| Formula | Space group | Theory | Remark | Result |
|---|---|---|---|---|
| tetragonal MnCo2Al3 | #123 | SOGGA | other calculations of this phase find no net moment | total spin moment 1.80 μB/formula unit |
| orthorhombic Rb3WTe4 | #63 | r2SCAN+rVV10 | - | magnetic moment 1.00 μB per formula unit |
| cubic Ca3Co3Fe2O12 | #230 | r2SCAN+U | - | magnetic moment per formula unit 19.0 μB |
| Ba3Mn10O17 | R-3m | DFT-r2SCAN | another spin order may be lower | total spin moment 42.0 μB/formula unit |
| triclinic Ag2Cu2O2(SeO3) | #2 | r2SCAN+rVV10 | - | total magnetic moment 0.00 μB per formula unit |
| CrP4 | C2/c | DFT-r2SCAN | - | net moment per formula unit 0.48 μB |
| orthorhombic YFe5Ga7 | #44 | DFT-r2SCAN | - | magnetic moment 11.60 μB/formula unit |
| cubic Zn3O2F2 | #216 | DFT-HSE06 | - | magnetic moment per formula unit 0.00 μB |